DFT results

KFe2I8 in C2/m / r2SCAN+U+rVV10 / Vzz at the K nucleus -0.98 ×10²¹ V/m² / asymmetry parameter η of the K EFG tensor 0.21 / magnitude of e²qQ/h at the K site 1.42 MHz / highest NQR transition frequency for K 0.717 MHz / Vzz at the Fe nucleus 4.54 ×10²¹ V/m² / asymmetry parameter η of the Fe EFG tensor 0.55
cubic Ir7Zn in Fm-3m / DFT-r2SCAN / Vzz at the Zn nucleus 0.00 ×10²¹ V/m²